Simulation summary

Boltzmann equation in r2SCAN+U run on SrCu(PO4)F [P212121] finished: relative contribution of phonon coherences to the lattice thermal conductivity at 300 K (BTE, r2SCAN+U) = 40.74 %, mode-averaged phonon linewidth normalized by frequency at 300 K in r2SCAN with a Hubbard U correction = 4.4 %
Boltzmann equation in r2SCAN+U run on Ba2La4CuPtO10 [Cmmm] finished: relative contribution of phonon coherences to the lattice thermal conductivity at 300 K (BTE, r2SCAN+U) = 19.69 %, mode-averaged phonon linewidth normalized by frequency at 300 K in r2SCAN with a Hubbard U correction = 3.1 %